Calculated properties

Task: estimate the the study of a defect in HSE06 (with r²SCAN's lattice and size correction) result for Ti on Mo's site in Cu2MoO4 (Fddd).
Answer: E<sub>A</sub> − E<sub>VBM</sub> of the defect (HSE06) 0.85 eV and depth of the deepest CTL from the closest band edge (HSE06 hybrid functional) 1.22 eV

Q: What does the study of a defect in HSE06 (with r²SCAN+rVV10's lattice and size correction) give for a substitutional F impurity at the Te site in ordered CdTe<sub>0.875</sub>Se<sub>0.125</sub> (F-43m)?
A: The E<sub>A</sub> − E<sub>VBM</sub> of the defect (HSE06) is 1.37 eV, the depth of the deepest CTL from the closest band edge (HSE06 hybrid functional) is 0.03 eV and the ionisation energy of the F donor (E<sub>CBM</sub> − E<sub>D</sub>) from HSE06 is 0.03 eV.

Q: What does the study of a defect in HSE06 (with r²SCAN's lattice and size correction) give for a substitutional P impurity at the Zr site in ZrO<sub>2</sub> (Pca2<sub>1</sub>)?
A: The E<sub>A</sub> − E<sub>VBM</sub> of the defect (HSE06) is 3.10 eV, the depth of the deepest CTL from the closest band edge (HSE06 hybrid functional) is 2.41 eV and the ionisation energy of the P donor (E<sub>CBM</sub> − E<sub>D</sub>) from HSE06 is 2.41 eV.